| Crystal | Space group | Functional | Bandwidth of hyperbolic dispersion [eV] | Chroma | Lightness L* | a* (CIE 1976 L*a*b*) | b* component in CIE L*a*b* color space | Lowest plasma energy ħω_p over all polarisations [eV] |
|---|---|---|---|---|---|---|---|---|
| Bi2InS4 | No. 166 | r2SCAN+rVV10 | 0.05 | 2 | 67 | 1 | -2 | 1.50 |